Calculations on monoclinic ordered GaP0.5As0.25Sb0.25 [Cm] with DFT-PBEsol yield a conventional cell volume of 362.3 Å³ and a number of atoms in the cell of 16. Calculations on monoclinic AuNi3SbSn2 [Cm] with DFT (r2SCAN) yield a conventional cell volume of 242.6 Å³ and a number of formula units Z of 2. Calculations on trigonal Mo3N4V [P-3m1] with LAK yield a conventional cell volume of 79.73 Å³ and a number of atoms in the cell of 8. With DFT (r2SCAN), we obtain for CsTlCu2Br3Cl [P1] a conventional cell volume (8 atoms) of 272.7 Å³. With DFT (r2SCAN), we obtain for orthorhombic Au2LaTh [Amm2] a conventional cell volume (8 atoms) of 216.5 Å³ and a volume per atom of 27.06 Å³. Calculations on ScTaO4 [Cmc21] with DFT-PBEsol yield a conventional cell volume of 302.7 Å³, a number of atoms in the cell of 24 and a volume per atom of 12.61 Å³. Calculations on tetragonal O4SiSr2 [I4/mmm] with WC yield a conventional cell volume of 167.5 Å³ and a number of atoms in the cell of 14. With DFT (r2SCAN), we obtain for ZrTiAl2 [P4/mmm] a conventional cell volume of 70.60 Å³ and a number of atoms in the cell of 4. With MS-B86bl, we obtain for monoclinic SbTa5 [P2/m] a conventional cell volume (Z = 1) of 109.2 Å³. Calculations on Na3MnCr3S8 [R-3m] with DFT (r2SCAN) yield a conventional cell volume (hexagonal axes, 45 atoms) of 846.0 Å³. Calculations on HfScTa2Ga2 [Imma] with DFT (r2SCAN) yield a conventional cell volume of 454.6 Å³ and a number of formula units Z of 4. With DFT (r2SCAN), we obtain for tetragonal AgHI2 [I4/mcm] a conventional cell volume (Z = 4) of 420.6 Å³ and a volume per atom of 26.28 Å³. With DFT (LDA), we obtain for ScBiSb2S6 [Cm] a conventional cell volume of 434.3 Å³ and a number of atoms in the cell of 20. Calculations on YAu4Sn [P6/mmm] with DFT-PBEsol yield a conventional cell volume (6 atoms) of 120.3 Å³. Calculations on CrFePt2 [I-4m2] with TM yield a conventional cell volume of 109.3 Å³, a number of atoms in the cell of 8 and a volume per atom of 13.66 Å³. Calculations on tetragonal NiPt2Ta [I-4m2] with hybrid DFT (HSE06) yield a conventional cell volume of 115.4 Å³ and a number of formula units Z of 2.